{"compound": "AgAl2Ba", "space_group": "R-3m, rhombohedral", "method": "PET-OMat-S (machine-learned potential)", "unit cell volume (hexagonal axes) [Å³]": 327.7, "number of formula units Z": 3}
{"compound": "Cd3SSe2", "space_group": "P3m1, trigonal", "method": "PET-OMAD-S (machine-learned potential)", "unit cell volume (Z = 2) [Å³]": 323.8}
{"compound": "Cd7Se3Te4", "space_group": "R3m, rhombohedral", "method": "MACE-MPA-0 (machine-learned potential)", "unit cell volume (hexagonal axes) [Å³]": 1425, "number of atoms in the cell": 42}
{"compound": "BiHf4Ni4Sb3", "space_group": "Amm2, orthorhombic", "method": "r²SCAN+D3(BJ)", "unit cell volume [Å³]": 497.6, "number of formula units Z": 2}
{"compound": "CaFeLaO6Sn", "space_group": "Pc, monoclinic", "method": "r²SCAN+U", "unit cell volume [Å³]": 248.6, "number of formula units Z": 2}
{"compound": "In3Ga3As4Sb2", "space_group": "P3m1", "method": "PET-OMat-S (machine-learned potential)", "unit cell volume [Å³]": 346.6, "number of formula units Z": 1}
{"compound": "AgS3Ta", "space_group": "Cmcm, orthorhombic", "method": "r²SCAN", "unit cell volume [Å³]": 372.6, "number of formula units Z": 4}
{"compound": "FeSbTe", "space_group": "P21/c, monoclinic", "method": "r²SCAN", "unit cell volume [Å³]": 256.3, "number of atoms in the cell": 12, "volume per atom [Å³]": 21.36}